Calculated properties

O24P6Ti3W (No. 146) by DFT (r2SCAN) => energy separation between the two highest valence bands 0.00 eV
F5GaGe (No. 71) by DFT (r2SCAN) => energy separation between the two highest valence bands 2.29 eV